formula & functional & gate-source threshold voltage [V] & log₁₀(J_gate) [A/cm²] & channel charge density [10¹²/cm²] & WF_eff [eV] & work of separation [J m-2] \\
\hline
MoC/HfO₂ (2.9 nm)/SiO₂ (0.4 nm) with 1 Al in the cap plane and 2 Ir in the contact plane & PBE & 0.152 & -6.41 & 9.08 & 4.36 & 2.98 \\